Computed values

Task: estimate the the study of a defect in HSE06 (with r²SCAN's lattice and size correction) result for F replacing O (FO) in orthorhombic yttrium molybdate (Pbcn, no. 60).
Answer: donor level below the CBM (HSE06) 1.57 eV, defect acceptor charge transition level (CTL) relative to EV from the HSE06 hybrid functional 5.18 eV and deepest defect level from the nearest band edge (HSE06) 1.57 eV